Calculations on tungsten aluminum boride [Cmcm] with r²SCAN+SOC yield a cell volume of 138.3 Å³ and a number of atoms in the cell of 12.
With PBEsol, we obtain for the sodium strontium lead iodide Na<sub>2</sub>SrPbI<sub>6</sub> [R3] a volume of the conventional unit cell (hexagonal axes) of 1218 Å³, a number of formula units Z of 3 and a volume per atom of 40.60 Å³.
Calculations on Sc<sub>3</sub>BN [R-3m] with PBEsol yield a volume of the conventional unit cell (hexagonal axes, Z = 12) of 879.6 Å³ and a volume per atom of 14.66 Å³.
Calculations on the iron germanide Fe<sub>3</sub>Ge<sub>2</sub> [P-6m2] with PBEsol yield a unit cell volume of 64.93 Å³ and a number of atoms in the cell of 5.
With MACE-MPA-0 (machine-learned potential), we obtain for lithium strontium orthosilicate [I-42m] a volume of the unit cell (Z = 2) of 184.8 Å³.
With r²SCAN, we obtain for KCuU2V2O12 [Pc] a unit cell volume (Z = 2) of 577.4 Å³ and a volume per atom of 16.04 Å³.
Calculations on SrBiS<sub>2</sub>F [P4/nmm] with PBE+D3 yield a unit cell volume of 228.8 Å³ and a number of formula units Z of 2.
Calculations on intermetallic MgSc<sub>2</sub>Hf [P4/mmm] with LDA yield a unit cell volume of 86.67 Å³, a number of formula units Z of 1 and a volume per atom of 21.67 Å³.
With r²SCAN+rVV10, we obtain for the cobalt iron niobium oxide Co<sub>3</sub>FeNb<sub>2</sub>O<sub>9</sub> [P-3] a cell volume of 319.8 Å³ and a number of atoms in the cell of 30.
Calculations on the palladium tin germanide Pd<sub>3</sub>Sn<sub>2</sub>Ge [P2<sub>1</sub>/m] with r²SCAN yield a unit cell volume of 220.8 Å³, a number of formula units Z of 2 and a volume per atom of 18.40 Å³.
Calculations on the molybdenum gallium silicide Mo<sub>6</sub>GaSi [Pm-3] with rev-vdW-DF2 yield a unit cell volume (8 atoms) of 118.6 Å³ and a volume per atom of 14.82 Å³.
With HSE06, we obtain for intermetallic Co<sub>2</sub>AgAl<sub>3</sub> [P4/mmm] a unit cell volume (6 atoms) of 77.89 Å³.
Calculations on Al<sub>2</sub>STe<sub>2</sub> [C2/m] with r²SCAN+D3(BJ) yield a cell volume V of 602.6 Å³ and a number of atoms in the cell of 20.
With SevenNet-0 (machine-learned potential), we obtain for Ge<sub>5</sub>Si [Imm2] a unit cell volume (12 atoms) of 275.9 Å³ and a volume per atom of 22.99 Å³.
With r²SCAN+rVV10, we obtain for Ni2CuIn5 [Imm2] a cell volume V of 309.3 Å³ and a number of formula units Z of 2.
With PBE, we obtain for MnB<sub>12</sub>CAs [Ima2] a unit cell volume (60 atoms) of 499.8 Å³.
Calculations on intermetallic NdGa<sub>3</sub> [Pm-3m] with PET-OMat-S (machine-learned potential) yield a unit cell volume of 85.49 Å³, a number of atoms in the cell of 4 and a volume per atom of 21.37 Å³.
Calculations on C<sub>10</sub>H<sub>4</sub>Cl<sub>2</sub>N<sub>4</sub>S<sub>4</sub> [P2<sub>1</sub>/c] with rVV10 yield a cell volume of 663.9 Å³, a number of atoms in the cell of 48 and a volume per atom of 13.83 Å³.
Calculations on intermetallic V<sub>2</sub>CoOs [P4/mmm] with r²SCAN yield a cell volume V of 51.74 Å³, a number of formula units Z of 1 and a volume per atom of 12.94 Å³.
Calculations on intermetallic Ba<sub>3</sub>Pd<sub>2</sub>In [P2<sub>1</sub>/c] with r²SCAN yield a unit-cell volume of 850.8 Å³ and a number of atoms in the cell of 24.
With MACE-MPA-0 (machine-learned potential), we obtain for InBiC3N6 [R3c] a cell volume V (hexagonal axes, 66 atoms) of 1055 Å³.
Calculations on Ag2GeTe3 [Cmc21] with r²SCAN yield a unit cell volume of 753.7 Å³, a number of atoms in the cell of 24 and a volume per atom of 31.40 Å³.
Calculations on NiSiS [Pca2<sub>1</sub>] with r²SCAN yield a unit cell volume of 167.3 Å³ and a number of formula units Z of 4.
Calculations on Lu3Pt4Ge4 [Immm] with r²SCAN yield a conventional cell volume (22 atoms) of 394.9 Å³.